First-principles data

At the DFT-PBE level, the Pr-Zn compound Pr2Zn3 in Immm shows a cell volume V of 235.3 Å³ and a number of formula units Z of 2.